Q: What does SevenNet-0 (machine-learned potential) give for GeSi3O8 (#5)?
A: The conventional cell volume is 368.7 Å³ and the number of formula units Z is 2.

Task: estimate the DFT (r2SCAN) result for CaB2O4 (P63).
Answer: conventional cell volume (56 atoms) 500.6 Å³